{"compound": "Al6ZnRu5", "space_group": "Immm", "method": "r²SCAN", "ratio of absorption cross-section to particle volume for a small sphere suspended in water at wavelengths of 400 to 700 nm [μm²/μm³]": 17, "ratio of absorption cross-section to particle volume for a small sphere suspended in water at wavelengths of 700 to 1350 nm [μm²/μm³]": 6.6}
{"compound": "CrGeTe3 (CGT)", "space_group": "R-3", "method": "r2SCAN+rVV10", "heat of formation [eV/atom]": -0.30}